{"formula": "HgLiCsS2", "sg": "Cmme, No. 67", "xc": "r2SCAN+rVV10", "rms displacement along one axis at 0 K (Cs) [Å]": 0.051, "rms displacement along one axis at 0 K (Li) [Å]": 0.093, "rms displacement along one axis at 0 K (Hg) [Å]": 0.041, "rms displacement along one axis at 0 K (S) [Å]": 0.061}
{"formula": "Ca2GeS4", "sg": "Pnma, No. 62", "xc": "r2SCAN+rVV10", "rms displacement along one axis at 0 K (Ca) [Å]": 0.055, "rms displacement along one axis at 0 K (Ge) [Å]": 0.042, "rms displacement along one axis at 0 K (S) [Å]": 0.056}
{"formula": "Cr2YSi2", "sg": "I4/mmm, No. 139", "xc": "DFT (r2SCAN)", "rms displacement along one axis at 0 K (Y) [Å]": 0.037, "rms displacement along one axis at 0 K (Cr) [Å]": 0.042, "rms displacement along one axis at 0 K (Si) [Å]": 0.048}
{"formula": "MgGaAlS4", "sg": "I-4", "xc": "DFT (r2SCAN)", "rms displacement along one axis at 0 K (Mg) [Å]": 0.061, "rms displacement along one axis at 0 K (Ga) [Å]": 0.044, "rms displacement along one axis at 0 K (Al) [Å]": 0.053, "rms displacement along one axis at 0 K (S) [Å]": 0.053}